Be2(AsO4)(OH)·2H2O in P21/c by r²SCAN+rVV10 → area-normalized exfoliation energy 50.0 meV Å⁻², energy cost per atom of exfoliating a layer 83 meV atom⁻¹, exfoliation energy of the unrelaxed monolayer 90.5 meV Å⁻², depth of the monolayer valence band maximum below the vacuum level 6.88 eV
RhLaSr in R-3m by r²SCAN+rVV10 → area-normalized exfoliation energy 48.4 meV Å⁻², energy cost per atom of exfoliating a layer 244 meV atom⁻¹, exfoliation energy for a more favorable stacking order 52.0 meV Å⁻², single-layer electronic density of states at the Fermi energy 0.96 per eV per atom, vacuum potential jump across the isolated layer 0.12 eV
C4H8CaO10P2 in P2/c by r²SCAN+rVV10 → area-normalized exfoliation energy 29.0 meV Å⁻², energy cost per atom of exfoliating a layer 23 meV atom⁻¹, exfoliation energy of the unrelaxed monolayer 54.9 meV Å⁻², depth of the monolayer valence band maximum below the vacuum level 7.87 eV
CoHPO3·H2O in Pnma by r²SCAN+U+rVV10 → area-normalized exfoliation energy 14.8 meV Å⁻²
Y8CN3 in R-3m by r²SCAN+rVV10 → area-normalized exfoliation energy 131.9 meV Å⁻², energy cost per atom of exfoliating a layer 476 meV atom⁻¹, exfoliation energy for a more favorable stacking order 135.6 meV Å⁻², single-layer electronic density of states at the Fermi energy 0.78 per eV per atom, work function W of the 2D sheet 3.91 eV
UHBrCl in R3m by r²SCAN+rVV10 → area-normalized exfoliation energy 13.5 meV Å⁻², energy cost per atom of exfoliating a layer 46 meV atom⁻¹, vacuum potential jump across the isolated layer 0.19 eV